Compound	Symmetry	Functional	Remark	Result
FeCoAl2	Fm-3m	HSE06	-	unit cell volume 179.5 Å³; number of atoms in the cell 16
ZnWO4	I41/a	PBEsol	-	cell volume (24 atoms) 260.5 Å³
K2PdSe2	Immm	PBE	-	cell volume V (10 atoms) 280.5 Å³
rhombohedral Hf2WAl3	R-3m, No. 166	SG4	-	unit cell volume (hexagonal axes, 18 atoms) 310.2 Å³; volume per atom 17.23 Å³
Ta3Sc2Zn	P4/mmm	r2SCAN+SOC	-	volume of the unit cell (Z = 1) 112.2 Å³
trigonal ZnGaPO	P3, No. 143	r2SCAN+rVV10	-	cell volume V (48 atoms) 749.8 Å³; volume per atom 15.62 Å³
hcp Ta	-	EAM (force field)	doubtful: it relaxed to a cell whose proportions differ from the given one's by over 8%	conventional cell volume (2 atoms) 35.48 Å³
orthorhombic MoCuAl	Imma, No. 74	r2SCAN	-	cell volume V (Z = 4) 161.4 Å³
1T-NiTe2	P-3m1, No. 164	PBE	-	unit cell volume (3 atoms) 69.96 Å³
orthorhombic BaTiO3	Cmcm, No. 63	r2SCAN	-	unit cell volume 359.4 Å³; number of formula units Z 4; volume per atom 17.97 Å³
TaVO5	Cmcm	LDA	-	cell volume (28 atoms) 457.8 Å³; volume per atom 16.35 Å³
hexagonal MnPtGa	P63/mmc	revTPSS	-	unit cell volume (Z = 2) 86.76 Å³
tetragonal Sc5RuPd4	P4/mmm, No. 123	HISS	-	unit cell volume (10 atoms) 176.2 Å³
Al2Nb2C3	C2/m	r2SCAN	-	unit cell volume 163.4 Å³; number of atoms in the cell 14
monoclinic Ca2NiGa3	Cm, No. 8	r2SCAN	-	cell volume V (Z = 2) 238.2 Å³; volume per atom 19.85 Å³
weberite-type Gd3NbO7	C2221, No. 20	SevenNet-l3i5 (machine-learned potential)	-	volume of the unit cell (Z = 4) 625.4 Å³; volume per atom 14.21 Å³